| Crystal | Space group | experiment | Method | Result |
|---|---|---|---|---|
| AgCuInGaTe4 | I-4 | - | r2SCAN+rVV10 and r2SCAN | ⟨ε_∞⟩ 10.88 |
| α-boron | R-3m | B (beta-rhombohedral, R-3m): electronic permittivity = 8.4 (polycrystal, short-wavelength side of the 21 um absorption band); B (phase not stated): static permittivity = 13 (at 0.5 MHz) | r²SCAN | ⟨ε_∞⟩ 9.00; mean static relative permittivity ε_s 9.2; mean polar phonon frequency 95 meV; mean phonon energy 88 meV |
| HgZnSe2 | Pmn2_1 | - | r²SCAN | ⟨ε_∞⟩ 9.10; mean static relative permittivity ε_s 15.5; mean polar phonon frequency 18 meV; mean phonon energy 16 meV |